Calculated properties

With r2SCAN+rVV10, we obtain for rhombohedral Ni3PtSe8 (R-3m) an interband contribution to ε2 at 3 eV of 10 and an interband contribution to ε2 at 5 eV of 4.4.